| crystal | symmetry | method | result |
|---|---|---|---|
| Sr3Co2IrO9 | No. 5 | r²SCAN+U | dE_g/dP -0.8 meV/GPa; calculated band gap volume deformation potential 0.12 eV; calculated derivative of the smallest direct gap with respect to ln V 0.10 eV; volume dependence of the magnetic moment, ∂ln m/∂ln V 0.19; bulk modulus 149 GPa |
| IrSb3S6 | P21/m | r²SCAN+rVV10 | dE_g/dP -77.1 meV/GPa; calculated band gap volume deformation potential 2.54 eV; calculated derivative of the smallest direct gap with respect to ln V -0.01 eV; bulk modulus 32.9 GPa |
| Ga7BN8 | No. 8 | r2SCAN | dE_g/dP 27.7 meV/GPa; calculated band gap volume deformation potential -5.80 eV; bulk modulus 209 GPa |
| K3TaSe4 | No. 62 | r²SCAN+rVV10 | dE_g/dP -25.0 meV/GPa; calculated band gap volume deformation potential 0.48 eV; calculated derivative of the smallest direct gap with respect to ln V 0.44 eV; bulk modulus 19.0 GPa |